First-principles data

## monoclinic Pt₅AsSe₃ (space group Pc)
r2SCAN results
magnetic moment: 0.00 μB/formula unit

## tetragonal BaIr₂Ge₂ (space group I4/mmm)
r2SCAN results
magnetic moment: 0.00 μB/formula unit